Calculated properties

According to r²SCAN, CaAu2HfO4 (P2/m, #10) has a cell volume per atom of 15.3 Å3/atom. According to r²SCAN, TaRhIrAl (I-4m2, #119) has a wavelength of the dip in R(λ) of 570 nm and a reflectance R(λ_dip) of 49 %. According to HSE06 + SOC, electrons as charge carriers in NH4Be2(BO3)F2 (R3, #146) has a thermoelectric power at 300 K and a carrier density of 1e+18 cm⁻³ of -423 μV K⁻¹, a thermoelectric power at 300 K and a carrier density of 1e+19 cm⁻³ of -231 μV K⁻¹ and a thermoelectric power at 300 K and a carrier density of 1e+20 cm⁻³ of -78 μV K⁻¹. According to r²SCAN, the (012) surface of Y2Si2O7 (P21/m) has a specific surface energy of 1.22 J/m^2. At the PBEsol level, NbGe2 (I4/mmm, #139) shows a near-Fermi-level density of states (DOS, window half-width ≈ 0.2 eV) of 0.308 states/eV per atom, a Fermi-surface average of v_F of 6.908 10⁵ m/s, a G_VRH of 124.9 GPa, an E_VRH of 295.7 GPa, an elastic modulus C11 of 249.8 GPa and an elastic modulus C12 of 126.0 GPa. According to r2SCAN with HSE06 band edges, a Si vacancy in β-SiB3 (site 8h at 0 0.15 0.0, in the growth that favours it most) (remark: further charges may be stable) has a defect formation enthalpy with the Fermi energy at midgap of 2.86 eV. According to HSE06 + SOC, hole carriers in Ba2V2O7 (P-1, #2) (remark: The holes are so heavy that they may hop rather than move in bands, which the calculation assumes) has a thermoelectric power at 600 K and a carrier density of 1e+18 cm⁻³ of 777 μV K⁻¹, a thermoelectric power at 600 K and a carrier density of 1e+19 cm⁻³ of 579 μV K⁻¹, a thermoelectric power at 600 K and a carrier density of 1e+20 cm⁻³ of 380 μV K⁻¹ and a thermoelectric power at 600 K and a carrier density of 1e+21 cm⁻³ of 182 μV K⁻¹. According to r2SCAN+U, NiIn2TiO6 (R3) has a volume dependence of the magnetic moment, ∂ln m/∂ln V of 0.03 and a bulk modulus B of 174 GPa. According to r2SCAN shifted to the HSE06 gap, K2TlAl3F12 (R-3m, #166) has a long-wavelength refractive index of 1.46, an electronic dielectric constant of 2.14, a refractive index at a wavelength of 589 nm of 1.47, an optical birefringence (λ → ∞) of 0.004, an optical birefringence at 589 nm of 0.004 and an Abbe's number of 59. At the vdW-DF-C09 level, VZnCd2 (P4/mmm) shows a near-Fermi-level density of states (DOS, window half-width ≈ 0.4 eV) of 0.676 states/eV per atom. According to r2SCAN and r2SCAN+rVV10, Sr(HSeO3)2 (P-1, #2) has a largest ω_LO among the polar modes of 3318 1/cm. At the r2SCAN+rVV10 level, LaAgMgTe3 (P21/m) shows an electric field gradient V_zz at Mg of -0.35 ×10²¹ V/m², an EFG asymmetry (Mg) of 0.52, a magnitude of e²qQ/h at the Mg site of 1.69 MHz and a highest-frequency Mg NQR line of 0.484 MHz.